DFT results

Formula	Space group	Functional	Perceptual lightness L*	CIELAB red-green coordinate a*	b* (CIELAB color)	Colour coordinate C* (CIELAB)
MgIn3Sn3	R-3	r2SCAN	95	0.00	0.00	0.00
cubic NiAs₂	-	r2SCAN	82	-1	0.00	1